Calculated properties

crystal, symmetry, method, result
Cs4H2S, I-42d, r2SCAN+rVV10, EFG V_zz (Cs) -7.84 ×10²¹ V/m²; Cs-site field-gradient asymmetry parameter 0.75; magnitude of the Cs quadrupole coupling constant 0.650 MHz; highest ν_NQR(Cs) 0.131 MHz; EFG V_zz (H) -0.038 ×10²¹ V/m²; H-site field-gradient asymmetry parameter 0.44
AgMnTe3, C2/c, r2SCAN+rVV10, EFG V_zz (Ag) 8.05 ×10²¹ V/m²; Ag-site field-gradient asymmetry parameter 0.99